formula  functional  remark  result
Se$_{56}$Te$_{21}$As$_{17}$Ge$_{6}$ glass  r²SCAN with HSE06's shift  a learned potential made the glass; this method failed a lab check: Tauc gap, between like materials  calculated E$_{Tauc}$ 1.219 eV
amorphous Al61La28Zr11 oxide  r²SCAN with HSE06's shift  a learned potential made the glass  calculated E$_{Tauc}$ 5.780 eV; refractive index (633 nm) 1.849
Te$_{45}$Ge$_{39}$Sb$_{16}$ glass  r²SCAN with HSE06's shift  a learned potential made the glass; this method failed a lab check: Tauc gap, between like materials  calculated E$_{Tauc}$ 0.487 eV
Si$_{0.87}$Al$_{0.13}$O$_{1.46}$N$_{0.32}$ glass  r²SCAN with HSE06's shift  a learned potential made the glass  calculated E$_{Tauc}$ 5.924 eV; refractive index (633 nm) 1.598
B$_{2}$O$_{3}$-doped SiO$_{2}$ glass (13.6 mol% B$_{2}$O$_{3}$)  r²SCAN with HSE06's shift  a learned potential made the glass  calculated E$_{Tauc}$ 8.233 eV; refractive index (633 nm) 1.467
SiO$_{2}$-B$_{2}$O$_{3}$-MgO glass (20.5 mol% B$_{2}$O$_{3}$ and 12 mol% MgO, balance SiO$_{2}$)  r²SCAN with HSE06's shift  a learned potential made the glass  calculated E$_{Tauc}$ 7.552 eV; refractive index (633 nm) 1.474
amorphous Ge31Te36Se33  r²SCAN with HSE06's shift  a learned potential made the glass; this method failed a lab check: Tauc gap, between like materials  calculated E$_{Tauc}$ 0.818 eV
amorphous Si30Ge17Se53  r²SCAN with HSE06's shift  a learned potential made the glass; this method failed a lab check: Tauc gap, between like materials  calculated E$_{Tauc}$ 1.609 eV
Al$_{2}$O$_{3}$-CaO glass (37 mol% Al$_{2}$O$_{3}$, balance CaO)  r²SCAN with HSE06's shift  a learned potential made the glass  calculated E$_{Tauc}$ 5.298 eV; refractive index (633 nm) 1.707
SiO$_{2}$-GeO$_{2}$-Al$_{2}$O$_{3}$-ZrO$_{2}$ glass (20.2 mol% GeO$_{2}$, 12.8 mol% ZrO$_{2}$ and 6.4 mol% Al$_{2}$O$_{3}$, balance SiO$_{2}$)  r²SCAN with HSE06's shift  a learned potential made the glass  calculated E$_{Tauc}$ 6.09 eV; refractive index (633 nm) 1.574
Zr$_{0.61}$Ti$_{0.39}$O$_{2}$ glass  r²SCAN with HSE06's shift  a learned potential made the glass  calculated E$_{Tauc}$ 4.299 eV; refractive index (633 nm) 2.279